trigonal Se (space group P3121, #152), +2% axial strain in the [0001] direction | rVV10 (remark: without LO-TO splitting) | highest Γ-point phonon frequency 187 cm^-1; vs measured: unstrained Se (trigonal, P3121): highest zone-centre phonon = 237 cm⁻¹ (A1 Raman)
Zn2Ni4ScYSr2 (space group C222, #21) | DFT-r2SCAN (remark: without LO-TO splitting) | highest Γ-point phonon frequency 216 cm^-1
VNb5N3 (space group Cm) | DFT-PBEsol (remark: without LO-TO splitting) | highest Γ-point phonon frequency 632 cm^-1
ZrRuRhGa (space group F-43m), +3.38% shear strain between [110] and [001] | SevenNet-l3i5 (machine-learned potential) (remark: without LO-TO splitting) | highest Γ-point phonon frequency 189 cm^-1
CuSbN2 (space group I-42d) | vdW-DF2 (remark: without LO-TO splitting) | highest Γ-point phonon frequency 512 cm^-1
Ba3ZnRu2O9 (space group P63/mmc) | DFT-r2SCAN (remark: without LO-TO splitting) | highest Γ-point phonon frequency 758 cm^-1
NbCsCl6 (space group R-3m, #166) | PET-MAD-S 1.6 (machine-learned potential) (remark: without LO-TO splitting) | highest Γ-point phonon frequency 363 cm^-1
K2Rb2SeS (space group Pmn21, #31) | DFT-r2SCAN (remark: without LO-TO splitting) | highest Γ-point phonon frequency 188 cm^-1
Bi2Zn2Ba (space group P-3m1, #164) | PET-OMAD-S (machine-learned potential) (remark: without LO-TO splitting) | highest Γ-point phonon frequency 140 cm^-1
USeAs (space group P4/nmm, #129) | DFT-PBEsol (remark: without LO-TO splitting) | highest Γ-point phonon frequency 199 cm^-1
TiHf3CN3 (space group P4mm, #99) | PET-OMAD-S (machine-learned potential) (remark: without LO-TO splitting) | highest Γ-point phonon frequency 639 cm^-1
SnPb2SrTe4 (space group P2/m, #10), keeping the CaPb2SnTe4 lattice | DFT-r2SCAN (remark: without LO-TO splitting) | highest Γ-point phonon frequency 138 cm^-1
KCu3O10As2 (space group C2/m, #12) | DFT-r2SCAN (remark: has imaginary modes; without LO-TO splitting) | highest Γ-point phonon frequency 862 cm^-1
Ni2Au2Co (space group I4mm, #107) | EAM (force field) (remark: without LO-TO splitting) | highest Γ-point phonon frequency 241 cm^-1
AlNiCu (space group P3m1, #156) | DFT-PBEsol (remark: without LO-TO splitting) | highest Γ-point phonon frequency 365 cm^-1
In2CdGeSbAs3 (space group Cm, #8), +1.5% [010] uniaxial strain, lateral dimensions fixed | DFT-PBEsol (remark: doubtful: differences from other cells or methods may come from unequal k-meshes, smearings or other settings; without LO-TO splitting) | highest Γ-point phonon frequency 244 cm^-1
PbZrO3 (space group Pba2) | DFT-r2SCAN (remark: without LO-TO splitting) | highest Γ-point phonon frequency 769 cm^-1
Sn2B2O5 (space group P1, #1) | DFT-r2SCAN (remark: without LO-TO splitting) | highest Γ-point phonon frequency 1345 cm^-1
ScBiSe3 (space group R3m, #160) | r2SCAN+rVV10 (remark: without LO-TO splitting) | highest Γ-point phonon frequency 265 cm^-1
KFe3S2O14H6 (space group R-3m, #166) | r2SCAN+U (remark: without LO-TO splitting) | highest Γ-point phonon frequency 3598 cm^-1
Co3Fe2Ge (space group P-3m1, #164), -3% axial strain in the [0001] direction | DFT-r2SCAN (remark: without LO-TO splitting) | highest Γ-point phonon frequency 307 cm^-1
Na2Zn4W4SiO16F6 (space group P-1) | r2SCANh (remark: without LO-TO splitting) | highest Γ-point phonon frequency 939 cm^-1
InGaSbAs (space group P4/nmm) | DFT-r2SCAN (remark: without LO-TO splitting) | highest Γ-point phonon frequency 172 cm^-1
Co2ZrLaSi2 (space group P-3m1, #164), biaxially strained by -3% in the (0001) plane, cell otherwise fixed | SevenNet-l3i5 (machine-learned potential) (remark: without LO-TO splitting) | highest Γ-point phonon frequency 327 cm^-1
D022 Al3V (space group I4/mmm, #139) | DFT-HSE06 (remark: without LO-TO splitting) | highest Γ-point phonon frequency 400 cm^-1
AuRb2Cl (space group P4/mmm, #123) | PET-OMat-S (machine-learned potential) (remark: without LO-TO splitting) | highest Γ-point phonon frequency 103 cm^-1
LiNa2Sb (space group P63/mmc, #194) | PET-MAD-S 1.6+D3(BJ) (machine-learned potential) (remark: without LO-TO splitting) | highest Γ-point phonon frequency 320 cm^-1
Mg2SSe (space group I-42d, #122), (001)-plane biaxial strain: -2% | DFT-r2SCAN (remark: without LO-TO splitting) | highest Γ-point phonon frequency 350 cm^-1
Zn2Hg5Te7 (space group I-4m2, #119) | DFT-r2SCAN (remark: without LO-TO splitting) | highest Γ-point phonon frequency 174 cm^-1
AuCo2Hf (space group P4/mmm, #123) | PET-OMat-S (machine-learned potential) (remark: without LO-TO splitting) | highest Γ-point phonon frequency 235 cm^-1
InMoO4F (space group C2/m) | PET-OMAD-S (machine-learned potential) (remark: without LO-TO splitting) | highest Γ-point phonon frequency 967 cm^-1
Pd8B3C (space group P422), on the lattice of Co8B3C | SevenNet-l3i5 (machine-learned potential) (remark: without LO-TO splitting) | highest Γ-point phonon frequency 724 cm^-1